PBEsol gives orthorhombic SnAsGe2 (Pmm2) a unit cell volume of 83.31 Å³, a number of atoms in the cell of 4 and a volume per atom of 20.83 Å³.
MACE-MPA-0+D3(BJ) (machine-learned potential) gives CdCl2-type NiI2 (R-3m) (remark: not the ground state) a volume of the unit cell (hexagonal axes, Z = 3) of 253.4 Å³ and a volume per atom of 28.16 Å³.
HSE06 gives monoclinic NaLiCdO2 (C2/m) a unit cell volume of 260.8 Å³ and a number of atoms in the cell of 20.
r²SCAN gives tetragonal BaCoRuO5 (P42/mmc) a cell volume V (Z = 2) of 242.1 Å³.
r2SCAN+SOC gives tetragonal LaYInGa (P4mm) a unit cell volume of 106.6 Å³ and a number of formula units Z of 1.
PBEsol predicts that ZnSiN2 (R3m) has a cell volume (hexagonal axes) of 126.3 Å³ and a number of formula units Z of 3.
PBEsol gives orthorhombic LiCuZnHfS4 (P222) a cell volume V (Z = 1) of 159.3 Å³ and a volume per atom of 19.92 Å³.
HSE06 predicts that rhombohedral CoZrO3 (R-3) has a unit cell volume (hexagonal axes, Z = 6) of 349.0 Å³.
PET-OMAD-S (machine-learned potential) predicts that Zr2NbCN2 (I4mm) has a cell volume (Z = 2) of 139.5 Å³.
PBEsol gives NaNbO3 (R3c) a unit-cell volume (hexagonal axes) of 364.3 Å³ and a number of formula units Z of 6.
PBEsol predicts that SrCaSn2O6 (Fm-3m) has a conventional cell volume of 525.7 Å³ and a number of atoms in the cell of 40.
r2SCAN+rVV10 gives SnSbSe3 (P21/m) a volume of the conventional unit cell (10 atoms) of 267.3 Å³.
PBEsol predicts that tetragonal HfPd (P4/nmm) has a unit cell volume of 70.89 Å³ and a number of formula units Z of 2.
r²SCAN predicts that triclinic AgInSnTeSe3 (P1) has a unit cell volume (Z = 1) of 212.8 Å³ and a volume per atom of 30.40 Å³.
r²SCAN gives monoclinic GeSi3 (P2/m) a cell volume of 165.9 Å³, a number of formula units Z of 2 and a volume per atom of 20.73 Å³.
PET-OMAD-S (machine-learned potential) predicts that hexagonal Pd2AuZn6 (P-62m) has a volume of the conventional unit cell (Z = 1) of 130.0 Å³.